Within DFT-HSE06, Ra$_2$LuCmO$_6$ in Fm$\bar{3}$m, No. 225 is found to have a calculated gap of one spin of 5.48 eV.
Within DFT-HSE06, Na$_3$Mn$_2$ScSe$_6$ in C2/m, No. 12 is found to have a calculated gap of one spin of 2.60 eV.
Within DFT-HSE06, Sm$_5$Pt$_2$O$_{12}$ in C2/m, No. 12 (remark: 4f levels left out) is found to have a calculated gap of one spin of 3.66 eV.
BaAg$_3$F$_{12}$ in R$\bar{3}$c, No. 167 was studied in DFT-HSE06, where its calculated gap of one spin equals 3.98 eV.